Computed values

r2SCAN+rVV10 run on AlF₃ (space group #221) finished: volume of the conventional unit cell = 46.20 Å³, number of atoms in the cell = 4
DFT (r2SCAN) run on Cs(NO₃)₂ (space group #15) finished: volume of the conventional unit cell (36 atoms) = 610.2 Å³